RPBE predicts that tetragonal tantalum monoarsenide(103) (#109) (remark: on the As side of (103), C next to As and Ta, O to Ta, at a higher saddle than the lowest, with the bond at 1.30 Å) has a transition-state energy E_TS for dissociative adsorption of CO2 with the RPBE functional of 0.68 eV.